Calculated properties

| formula | space group | functional | remark | total magnetic moment [μB per formula unit] |
|---|---|---|---|---|
| Gd4C2Cl5 | Immm | r²SCAN+rVV10 | - | 0.00 |
| Fe8SnSe18 | P21/c | r²SCAN+rVV10 | - | 0.00 |
| VOCl | Pmmn | HSE06+D3 | in its own antiferromagnetic order | 0.00 |
| BaMgSn | P4/nmm | r2SCAN meta-GGA | - | 0.00 |
| BiVSe4 | C2/m | rev-vdW-DF2 | - | 0.45 |
| BaSO4 | Pnma | GGA-PBEsol | - | 0.00 |
| Ti2MnCo2Sb3 | P31 | r2SCAN meta-GGA | - | 4.02 |
| CaUF5 | P212121 | r2SCAN meta-GGA | the magnetic order is undecided | 3.00 |
| NaCa3Mn8O16 | Pm | r²SCAN+U | the magnetic order is undecided | 31.00 |
| SrSmAlO4 | I4mm | r2SCAN meta-GGA | 4f moments left out | 0.00 |
| vanadium disulfide | I-4m2 | r2SCAN meta-GGA | - | 1.00 |
| SrCa2I6 | P312 | r²SCAN+rVV10 | - | 0.00 |
| RbSnSiH | P3m1 | HSE06 hybrid DFT | - | 0.00 |
| B1 chromium nitride | - | GGA-PBEsol | not the ground state | 1.82 |
| ZrIr2Sn2Sb | P3m1 | r2SCAN meta-GGA | - | 0.00 |
| Be3MnAu3Li | R3 | GGA-PBE | - | 0.00 |
| Mn3CoSi4 | R3 | r2SCAN meta-GGA | - | 6.26 |
| CaNb4Pd2 | P42/mnm | r2SCAN meta-GGA | - | 0.00 |
| Ba2OsO6 | C2/m | r2SCAN meta-GGA | - | 0.00 |
| MnPd3Co3Pt | P4mm | r2SCAN meta-GGA | another spin order may be lower | 11.19 |
| Sr3FeGe2O9 | P-3m1 | r²SCAN+U | - | 4.12 |
| LiMgCd2InS5 | Pm | r²SCAN+rVV10 | - | 0.00 |
| HfVF6 | Fm-3m | r²SCAN+rVV10 | - | 0.00 |
| Zn3Te4 | C2 | r²SCAN+rVV10 | - | 0.00 |
| Ag16Sn7WSe16S8 | Pm | r²SCAN+rVV10 | - | 0.00 |
| Fe2O(AsO4) | Pnma | r²SCAN+U | - | 0.00 |
| Li4Cr2TcO7 | P-1 | r²SCAN+rVV10 | - | 0.00 |
| Bi4SiTe7 | P-3m1 | r²SCAN+D4 | - | 0.00 |
| AlSBr | P213 | r2SCAN meta-GGA | - | 0.00 |
| RhNiCu | P3m1 | GGA-PBE | - | 1.15 |
| Pb(SeO3)2 | P21/c | r²SCAN+rVV10 | - | 0.00 |
| GdPt | Pnma | r²SCAN0 | - | 7.2 |